Calculated properties

ZnSO₄ (space group Pnma, No. 62), Zn-site vacancy (V_Zn) by r2SCAN with HSE06 band edges (remark: By its imaginary polar vibration the perfect crystal would distort at 0 K, and these numbers are for the undistorted form) -> (1−/2−) level relative to the valence band maximum 1.93 eV, (1−/2−) level's depth below the conduction band minimum 4.30 eV
Y₃Au₃Sb₄ (yttrium gold antimonide) (space group I-43d, No. 220), native Sb interstitial (Sbᵢ) by HSE06 (remark: further charges may be stable) -> (1+/0) level relative to the valence band maximum 0.97 eV, (1+/0) level's depth below the conduction band minimum 0.00 eV
monoclinic HfO₂, Li–Al complex (Liᵢ–Al_Hf) by PBE0 -> (1+/0) level relative to the valence band maximum 1.01 eV
In₃AsSe₆ (space group P-1, No. 2), substitutional Sn impurity at the As site (Sn_As) by r2SCAN+rVV10 with HSE06 band edges -> (1+/0) level relative to the valence band maximum 0.77 eV, (1+/0) level's depth below the conduction band minimum 0.64 eV, (0/1−) level relative to the valence band maximum 0.78 eV, (0/1−) level's depth below the conduction band minimum 0.63 eV
BaSrMgSi₂O₇ (space group P2₁, No. 4), substitutional K impurity at the Ba site (K_Ba) by HSE06 (remark: further charges may be stable) -> (0/1−) level relative to the valence band maximum 0.64 eV, (0/1−) level's depth below the conduction band minimum 5.66 eV
ordered Cd₀.₁₂₅Zn₀.₈₇₅Se (space group F-43m, No. 216), Zn-site vacancy (V_Zn), site 4b at 0.5 0.5 0.5 by HSE06 (remark: further charges may be stable) -> (2+/1−) level relative to the valence band maximum 0.52 eV, (2+/1−) level's depth below the conduction band minimum 1.69 eV, (1−/2−) level relative to the valence band maximum 0.63 eV, (1−/2−) level's depth below the conduction band minimum 1.58 eV
Ho₂Si₄CN₆ (space group P2₁/c, No. 14), C antisite on the Si site (C_Si), site 4e at 0.5 0.52 0.25 by HSE06 (remark: 4f levels left out) -> (2+/0) level relative to the valence band maximum 0.92 eV, (2+/0) level's depth below the conduction band minimum 3.51 eV, (0/2−) level relative to the valence band maximum 3.84 eV, (0/2−) level's depth below the conduction band minimum 0.59 eV
BaAgSF (space group P4/nmm), S vacancy by DD-RSH-CAM (remark: further charges may be stable) -> (2+/1+) level relative to the valence band maximum 1.50 eV, (2+/1+) level's depth below the conduction band minimum 1.86 eV, (1+/0) level relative to the valence band maximum 1.51 eV, (1+/0) level's depth below the conduction band minimum 1.85 eV
ordered Cd₀.₈Zn₀.₂Te (space group R3m, No. 160), substitutional Li impurity at the Zn site (Li_Zn) by DD-RSH-CAM (remark: further charges may be stable) -> (1+/1−) level relative to the valence band maximum 0.11 eV, (1+/1−) level's depth below the conduction band minimum 1.87 eV
wurtzite BeO, oxygen divacancy (V_O–V_O) by PBE0 -> (2+/1+) level relative to the valence band maximum 4.38 eV, (1+/0) level relative to the valence band maximum 4.53 eV, (0/1−) level relative to the valence band maximum 8.19 eV, (1−/2−) level relative to the valence band maximum 8.34 eV
scheelite-type CaMoO₄ (space group I4₁/a, No. 88), substitutional N impurity at the O site (N_O) by HSE06 (remark: further charges may be stable) -> (3+/1+) level relative to the valence band maximum 1.63 eV, (3+/1+) level's depth below the conduction band minimum 3.43 eV, (1+/0) level relative to the valence band maximum 2.10 eV, (1+/0) level's depth below the conduction band minimum 2.97 eV, (0/1−) level relative to the valence band maximum 2.20 eV, (0/1−) level's depth below the conduction band minimum 2.86 eV
ordered Mg₀.₅Hg₀.₅S (space group P3m1, No. 156), substitutional Fe impurity at the Mg site (Fe_Mg) by HSE06 -> (1+/0) level relative to the valence band maximum 0.49 eV, (1+/0) level's depth below the conduction band minimum 1.24 eV
LaYZn₂As₂O₂ (space group P4mm, No. 99), substitutional Mg impurity at the La site (Mg_La) by r2SCAN with HSE06 band edges -> (0/1−) level relative to the valence band maximum 0.01 eV, (0/1−) level's depth below the conduction band minimum 1.56 eV
benitoite-type KMgP₃O₉, interstitial H atom (Hᵢ) by r2SCAN with HSE06 band edges -> (1+/1−) level relative to the valence band maximum 3.87 eV, (1+/1−) level's depth below the conduction band minimum 3.15 eV
ordered CdTe₀.₂₅Se₀.₇₅ (space group P-43m, No. 215), substitutional F impurity at the Te site (F_Te) by DD-RSH-CAM (remark: further charges may be stable) -> (1+/0) level relative to the valence band maximum 1.83 eV, (1+/0) level's depth below the conduction band minimum 0.01 eV
Ag2GaBO4 (space group I-4), Ho on Ag's site, site 2a at 0 0 0 by HSE06 (remark: further charges may be stable; 4f levels left out) -> (2+/1+) level relative to the valence band maximum 1.93 eV, (2+/1+) level's depth below the conduction band minimum 0.14 eV, (1+/0) level's depth below the conduction band minimum 0.04 eV
ordered Sr₀.₅Ca₀.₅O (space group I4₁/amd, No. 141), substitutional Gd impurity at the Ca site (Gd_Ca) by r2SCAN with HSE06 band edges (remark: further charges may be stable; 4f levels left out) -> (1+/0) level relative to the valence band maximum 5.00 eV, (1+/0) level's depth below the conduction band minimum 0.02 eV
orthorhombic Cu₂CdGeSe₄, substitutional Al impurity at the Ge site (Al_Ge) by r2SCAN with HSE06 band edges -> (0/1−) level relative to the valence band maximum 0.05 eV, (0/1−) level's depth below the conduction band minimum 0.89 eV
ZrSiO4 (space group I41/amd), interstitial Si by r2SCAN with HSE06 band edges -> (4+/2+) level relative to the valence band maximum 4.10 eV, (4+/2+) level's depth below the conduction band minimum 2.34 eV, (2+/0) level relative to the valence band maximum 4.66 eV, (2+/0) level's depth below the conduction band minimum 1.78 eV, (0/2−) level relative to the valence band maximum 5.24 eV, (0/2−) level's depth below the conduction band minimum 1.20 eV
zinc-blende InP (space group F-43m), In vacancy by r2SCAN (remark: v_In(0) can rearrange into a lower defect; the host may rearrange around v_In(0); v_In can rearrange into a lower defect) -> (0/1−) level relative to the valence band maximum 0.32 eV
NaPrTe₂ (sodium praseodymium telluride) (space group Fd-3m, No. 227), substitutional Mg impurity at the Pr site (Mg_Pr) by r2SCAN+rVV10 with HSE06 band edges (remark: further charges may be stable; 4f levels left out) -> (0/1−) level relative to the valence band maximum 0.22 eV, (0/1−) level's depth below the conduction band minimum 1.41 eV
low quartz (SiO₂), F–Al complex (Fᵢ–Al_Si) by HSE06 (remark: Al_Si–F_i(0) can rearrange into a lower defect; Al_Si–F_i can rearrange into a lower defect) -> (1+/0) level relative to the valence band maximum 0.11 eV, (1+/0) level's depth below the conduction band minimum 7.68 eV, (0/1−) level relative to the valence band maximum 2.40 eV, (0/1−) level's depth below the conduction band minimum 5.38 eV
Ga27As26N (space group P1), As on Ga's site, site 1a at 0.26 0.52 0.93 by r2SCAN with HSE06 band edges (remark: further charges may be stable) -> (2+/1+) level relative to the valence band maximum 0.44 eV, (2+/1+) level's depth below the conduction band minimum 0.62 eV, (1+/0) level relative to the valence band maximum 0.82 eV, (1+/0) level's depth below the conduction band minimum 0.24 eV
Ag₂SnTeS₂ (space group Imm2, No. 44), Te-site vacancy (V_Te) by r2SCAN+rVV10 with HSE06 band edges -> (0/1−) level relative to the valence band maximum 0.76 eV, (0/1−) level's depth below the conduction band minimum 0.18 eV
Ag2MgSnS4 (space group I-4), Ag vacancy, site 2c at 0 0.5 0.25 by HSE06 (remark: further charges may be stable) -> (1+/0) level relative to the valence band maximum 0.11 eV, (1+/0) level's depth below the conduction band minimum 1.82 eV, (0/1−) level relative to the valence band maximum 0.14 eV, (0/1−) level's depth below the conduction band minimum 1.79 eV
HfSnO4 (space group Cmmm), interstitial H by DD-RSH-CAM -> (1+/0) level relative to the valence band maximum 5.39 eV, (1+/0) level's depth below the conduction band minimum 0.02 eV
Ba₂Ho(BO₃)₂Cl (space group P2₁/m, No. 11), substitutional Si impurity at the B site (Si_B), site 2e at 0.62 0.25 0.27 by r2SCAN with HSE06 band edges (remark: 4f levels left out) -> (1+/0) level relative to the valence band maximum 4.29 eV, (1+/0) level's depth below the conduction band minimum 1.53 eV, (0/1−) level relative to the valence band maximum 4.37 eV, (0/1−) level's depth below the conduction band minimum 1.45 eV
a-SnO₂, O-site vacancy (V_O), mean over sites by r2SCAN (remark: the same calculation in HSE06 failed its lab check; a learned potential made the glass; only 1 of 6 sites gave a value) -> (0/2−) level relative to the valence band maximum 2.23 eV
BaSnF₆ (barium tin fluoride) (space group R-3, No. 148), substitutional Nb impurity at the Sn site (Nb_Sn) by r2SCAN with HSE06 band edges -> (0/1−) level relative to the valence band maximum 7.02 eV
ordered ZnTe₀.₂Se₀.₈ (space group I-4m2, No. 119), substitutional F impurity at the Te site (F_Te) by DD-RSH-CAM -> (1+/1−) level relative to the valence band maximum 1.81 eV, (1+/1−) level's depth below the conduction band minimum 0.80 eV
YNiSb (space group F-43m), Se on Sb's site by HSE06 (remark: further charges may be stable) -> (1+/0) level relative to the valence band maximum 0.41 eV, (1+/0) level's depth below the conduction band minimum 0.03 eV
2H-MoS₂, interstitial Al atom (Alᵢ) by HSE06 (remark: further charges may be stable) -> (3+/2+) level relative to the valence band maximum 0.15 eV, (3+/2+) level's depth below the conduction band minimum 1.30 eV, (2+/1+) level relative to the valence band maximum 0.47 eV, (2+/1+) level's depth below the conduction band minimum 0.99 eV, (1+/0) level relative to the valence band maximum 1.36 eV, (1+/0) level's depth below the conduction band minimum 0.09 eV